formula & symmetry & case & functional & result \\
\hline
YGeCl5 & C2/m, No. 12 & - & hybrid DFT (HSE06) & calculated band gap 5.1 eV \\
AlB2-type HfB2 & P6/mmm & at 2.5 GPa & DFT (PBEsol) & resistivity times mean free path, ρλ (along c) 23.23 10⁻¹⁶ Ω m² \\